DFT results

## Mg3IrGa3Ge2 (P-62m)
MACE-MPA-0 (machine-learned potential) results
lowest ω_opt(Γ) (< 0 if imaginary): 76.45 1/cm

## Y3Zn2In (P4/mmm)
SevenNet-0 (machine-learned potential) results
lowest ω_opt(Γ) (< 0 if imaginary): 54.18 1/cm

## half-Heusler ZrPtPb
DFT-r2SCAN results
lowest ω_opt(Γ) (< 0 if imaginary): 141.0 1/cm
mean κ_lat (T = 300 K): 10.90 W/(m K)
average lattice thermal conductivity of the isotopically pure crystal at 300 K: 11.04 W/(m K)

## Ag3TaSSe3 (R3m), -1.5% (0001) biaxial strain
DFT-r2SCAN results
lowest ω_opt(Γ) (< 0 if imaginary): 34.59 1/cm
mean electronic dielectric constant ε_∞: 4.933
static refractive index n(0) averaged over directions: 2.221
Δn (n_e − n_o): 0.058

## TlGaPAs (R3m)
DFT-r2SCAN results
lowest ω_opt(Γ) (< 0 if imaginary): 29.73 1/cm

## SrMgGaGe2 (I-4m2)
DFT-HSE06 results
lowest ω_opt(Γ) (< 0 if imaginary): 78.33 1/cm

## Zn2Y2Cu2As3P (Cm), +1% (001) biaxial strain
PET-OMAD-S (machine-learned potential) results
lowest ω_opt(Γ) (< 0 if imaginary): 59.65 1/cm

## HfIr2B2 (I4/mmm)
MACE-MPA-0 (machine-learned potential) results
lowest ω_opt(Γ) (< 0 if imaginary): 94.59 1/cm

## dihafnium silicide (I4/mcm), -1.2% (001) biaxial strain
DFT-PBEsol results
lowest ω_opt(Γ) (< 0 if imaginary): 109.5 1/cm

## RbPbIrH6 (P3m1), with the lattice vectors of KPbIrH6
DFT-PBEsol results
lowest ω_opt(Γ) (< 0 if imaginary): 56.25 1/cm
mean electronic dielectric constant ε_∞: 5.830
static refractive index n(0) averaged over directions: 2.415
Δn (n_e − n_o): -0.529

## MgLa2Y (P4/mmm)
HSEsol results
lowest ω_opt(Γ) (< 0 if imaginary): -42.43 1/cm

## V2Ru2Ga (Cmcm)
DFT-PBEsol results
lowest ω_opt(Γ) (< 0 if imaginary): 86.92 1/cm

## SrMgTi2N4 (P4mm)
DFT-PBEsol results
lowest ω_opt(Γ) (< 0 if imaginary): -193.9 1/cm

## MgBeZnSe3 (P3m1)
DFT-PBEsol results
lowest ω_opt(Γ) (< 0 if imaginary): 44.34 1/cm
mean electronic dielectric constant ε_∞: 6.035
static refractive index n(0) averaged over directions: 2.457
Δn (n_e − n_o): -0.017

## Ta2MoSi (P42/mmc)
DFT-PBEsol results
lowest ω_opt(Γ) (< 0 if imaginary): 86.65 1/cm
phonon-limited basal-plane resistivity at 300 K: 45.37 μΩ-cm
ρ_c (phonon-limited, 300 K): 45.59 μΩ-cm
λ_e-ph: 0.449
conduction-electron mean free path at 300 K: 5.261 nm

## B7P2Bi3Sb2 (R3m), pressurized to 5 GPa
SevenNet-l3i5 (machine-learned potential) results
lowest ω_opt(Γ) (< 0 if imaginary): 36.95 1/cm

## Cd4SSeTe2 (R3m), -1% (0001) biaxial strain
PET-MAD-S 1.6 (machine-learned potential) results
lowest ω_opt(Γ) (< 0 if imaginary): 25.32 1/cm

## AgCuGa2Se4 (I-4), pressurized to 4 GPa
DFT-r2SCAN results
lowest ω_opt(Γ) (< 0 if imaginary): 33.80 1/cm

## MgIrPtZn (F-43m)
DFT-PBEsol results
lowest ω_opt(Γ) (< 0 if imaginary): 133.3 1/cm
λ_e-ph: 0.123
conduction-electron mean free path at 300 K: 32.53 nm

## TcAgF6 (R-3)
DFT-r2SCAN results
lowest ω_opt(Γ) (< 0 if imaginary): 86.52 1/cm

## TaNbWMo3 (Pm)
PET-OMat-S (machine-learned potential) results
lowest ω_opt(Γ) (< 0 if imaginary): 113.4 1/cm

## Zr2InN (P63/mmc), +1.5% uniaxial strain along [0001], other dimensions held
DFT-HSE06 results
lowest ω_opt(Γ) (< 0 if imaginary): 63.29 1/cm

## SrAg2S2 (I41/amd), +2% uniaxial deformation along [110], cell otherwise fixed
DFT-r2SCAN results
lowest ω_opt(Γ) (< 0 if imaginary): 15.24 1/cm

## cubic silicon nitride, shear strain of +1.8% between the [001] and [110] directions
r2SCAN+D3(BJ) results
lowest ω_opt(Γ) (< 0 if imaginary): 319.5 1/cm
mean electronic dielectric constant ε_∞: 4.882
static refractive index n(0) averaged over directions: 2.209
experiment: unstrained Si3N4 (phase not stated): electronic permittivity 4, refractive index 2.03 (at 589 nm)